Calculated properties

Crystal & Symmetry & Functional & Result & experiment \\
\hline
orthorhombic AuLi$_{7}$N$_{2}$ & Cmmm, #65 & DFT-HSE06 & theoretical smallest direct gap 0.32 eV; theoretical E$_{g}$ (with SOC) 0.23 eV; theoretical spin-orbit-corrected direct band-gap energy 0.23 eV & - \\
triclinic C$_{15}$H$_{11}$NO & P-1, #2 & DFT-HSE06 & theoretical smallest direct gap 3.53 eV; theoretical E$_{g}$ (with SOC) 3.33 eV & - \\
C8H9Cl2NO4 & P-1 & DFT-HSE06 & theoretical smallest direct gap 2.28 eV; theoretical E$_{g}$ (with SOC) 2.28 eV & - \\
monoclinic CrO$_{7}$P$_{2}$Zn & P2$_{1}$/c, #14 & DFT-HSE06 & theoretical smallest direct gap 3.86 eV & - \\
triclinic BiBr$_{11}$ & P-1, #2 & r2SCAN+rVV10 & theoretical smallest direct gap 1.58 eV; theoretical E$_{g}$ (with SOC) 1.40 eV & - \\
AgBiCl$_{6}$Cs$_{2}$ double perovskite & - & r2SCAN+rVV10 & theoretical smallest direct gap 3.16 eV & - \\
trigonal Ba$_{3}$BiO$_{9}$Rh$_{2}$ & P-3m1, #164 & DFT-HSE06 & theoretical smallest direct gap 0.80 eV & - \\
orpiment (As$_{2}$S$_{3}$) & P2$_{1}$/c, #14 & DFT-r2SCAN & theoretical smallest direct gap 2.49 eV & As2S3 (phase not stated): smallest direct gap = 2.9 eV (single crystal, 10 K, strong direct-transition edge, optical absorption) \\